First-principles data

Ta7P16O56 in P-1 by r2SCAN => calculated density 4.02 g/cm³, energy relative to competing phases 43 meV per atom, cohesive energy E_c 5.89 eV atom⁻¹
RhLiCl4 in P2/m by r2SCAN+rVV10 => E_hull 27 meV per atom, cohesive energy E_c 3.42 eV atom⁻¹, calculated density 3.49 g/cm³
Rh4Ni4Fe in I4/mmm by r2SCAN => V_zz(Rh) -1.65 ×10²¹ V/m², asymmetry parameter of the electric field gradient at Rh 0.62
Ti6GaSn2 in P-62m by r2SCAN => maximum spin moment within an atomic sphere 0.58 μ_B
SrCa2O3 in P-3m1, Sr on Ca's site, in the growth that favours it most by r2SCAN with HSE06 band edges => defect formation energy with E_F halfway between the VBM and CBM 0.14 eV
IrO9Se3 in Cc by r2SCAN+rVV10 => magnetic ordering (Curie) temperature 59 K, mean-field critical temperature 114 K, Curie–Weiss temperature 114 K, total magnon bandwidth W_mag 107 meV, magnon stiffness constant D 196 meV Å², magnetic exchange stiffness (A_ex) 0.44 pJ/m
a-P0.7Ti0.3O2.35–4H-SiC interface by dielectric-dependent PBE0 (remark: a learned potential made the glass) => computed gate dielectric bandgap 6.187 eV
melt-quenched amorphous HfO2-ZrO2-Y2O3 (molar ratio 66.3:28.4:5.3) by r2SCAN+rVV10 (remark: a learned potential made the glass) => Cahill-Pohl minimum thermal conductivity at 300 K 0.95 W/mK, glass-limit thermal conductivity from Cahill's formula for T ≫ Θ_D 1.1 W/mK, longitudinal sound velocity v_l 4.97 km s⁻¹, shear wave velocity 2.65 km s⁻¹